K3YSb2O6(0001) surface in No. 164 by r²SCAN → valence band maximum below the vacuum level 3.77 eV
CuMg(SeO4)2(10-2) surface in No. 14, top layer O, then a half-occupied layer of Cu and O, from the bulk band edges by HSE → valence band maximum below the vacuum level 9.40 eV
BaZn2F6 in P-31m, (10-11) surface, ending in F over F and Zn, from the bulk band edges by HSE → valence band maximum below the vacuum level 9.25 eV
CrF5 in Pbcm, (110) surface, ending in F over 2 F, from the bulk band edges by HSE → valence band maximum below the vacuum level 10.98 eV
Ge3O4(100) surface in No. 55, top layer GeO, then O, from the bulk band edges by HSE → valence band maximum below the vacuum level 6.02 eV
alpha-Li2IrO3 in C2/m, (010) surface, 8.4 Å film by HISS+SOC (remark: doubtful: this k-mesh is coarse for a metal) → valence band maximum below the vacuum level 6.93 eV
CaY4ReIr2AlH24(11-20) surface in No. 160 by r²SCAN → valence band maximum below the vacuum level 4.00 eV
Cs2PaF7 in C2/c, (10-1) surface, ending in F over Cs, from the bulk band edges by r²SCAN → valence band maximum below the vacuum level 7.66 eV
rock-salt LaP(100) surface by r²SCAN → valence band maximum below the vacuum level 3.83 eV
Ag2CdSnSe3S(11-2) surface in No. 8, top layer Se, then Sn, Se and Ag, from the bulk band edges by HSE → valence band maximum below the vacuum level 5.78 eV
stannite Cu2ZnSiTe4(110) surface in No. 121, top layer ZnSiTe2, then Cu2Te2, from the bulk band edges by HSE → valence band maximum below the vacuum level 5.14 eV
ordered Mg0.25Zn0.75Se(110) surface in No. 215, top layer MgZnSe2, then Zn2Se2, from the bulk band edges by r²SCAN → valence band maximum below the vacuum level 5.99 eV
La2O2(O2) in No. 12, (001) surface plane, top layer O, then La, from the bulk band edges by r²SCAN → valence band maximum below the vacuum level 5.30 eV
lanthanum copper sulfide (LaCuS2) in No. 62, (100) surface plane, slab thickness = 21.5 Å by HLE16 → valence band maximum below the vacuum level 6.79 eV
PbPt2GaAl3O11(10-10) surface in No. 186 by r²SCAN → valence band maximum below the vacuum level 6.74 eV
orthorhombic YFeO3 in Pnma, (001) surface, 7.7 Å film by HSE (remark: doubtful: the run may have ended in a false, metastable or unconverged electronic or spin state) → valence band maximum below the vacuum level 5.19 eV
intermetallic Ba3Sc2Bi4(010) surface in No. 12, slab thickness = 9.9 Å by GGA-PBEsol → valence band maximum below the vacuum level 3.53 eV
orthorhombic Ru2Si3(110) surface, top layer Si, then Si and Si, from the bulk band edges by r²SCAN → valence band maximum below the vacuum level 4.96 eV
CdI2-type GeI2(10-11) surface in No. 164, top layer I, then Ge, from the bulk band edges by r2SCAN+rVV10 → valence band maximum below the vacuum level 6.03 eV
bismuth manganese vanadium oxide (BiMnVO5) in No. 2, (113) surface plane, top layer Bi0.5O (out of BiMnVO5), then a half-occupied layer of BiMnVO5, Bi0.5MnVO4 (out of BiMnVO5) and BiMnVO5, from the bulk band edges by HSE → valence band maximum below the vacuum level 6.21 eV
calcium zirconium oxide (CaZrO3) in No. 167, (10-11) surface plane, top layer a half-occupied layer of CaO, then O, from the bulk band edges by HSE → valence band maximum below the vacuum level 6.72 eV
4H-SrMnO3(10-11) surface in No. 194, top layer O (out of SrO3), then Sr, from the bulk band edges by r2SCAN+U → valence band maximum below the vacuum level 5.40 eV
Cd2Zn2Te3Se(11-1) surface in No. 5, top layer ZnTe, then CdTe, from the bulk band edges by HSE → valence band maximum below the vacuum level 5.79 eV
farringtonite-type Co3(PO4)2(011) surface, top layer O (out of PO), then Co, O, P (out of PO) and O, from the bulk band edges by r2SCAN+U → valence band maximum below the vacuum level 7.24 eV
calcium nickel oxide (Ca2Ni3O8) in No. 12, (31-1) surface plane, spin-unpolarized by r²SCAN → valence band maximum below the vacuum level 5.91 eV
Ag2W2O7 in P-1, (010) surface, ending in half a plane of O over O, from the bulk band edges by HSE → valence band maximum below the vacuum level 8.32 eV
Ag2Mg2SeO6(13-1) surface in No. 12, top layer O, then 2 O, from the bulk band edges by r²SCAN → valence band maximum below the vacuum level 5.80 eV
C10H15CaNO9P2(001) surface in No. 2, top layer H, then O, from the bulk band edges by r2SCAN+rVV10 → valence band maximum below the vacuum level 6.97 eV
lanthanum cobalt carbide (LaCoC2) in No. 9, (010) surface plane, slab thickness = 8.1 Å by GGA-PBEsol → valence band maximum below the vacuum level 3.03 eV
CuGaSiSe4(100) surface in No. 82, top layer a half-occupied layer of Se, then CuGaSi, from the bulk band edges by HSE → valence band maximum below the vacuum level 6.63 eV
monoclinic Li3TiF6(010) surface, top layer 3 Li, then Li6F12, from the bulk band edges by r2SCAN+U → valence band maximum below the vacuum level 4.49 eV
potassium platinum hydride (K2PtH4) in No. 136, (100) surface plane, slab thickness = 11.1 Å by r²SCAN → valence band maximum below the vacuum level 4.93 eV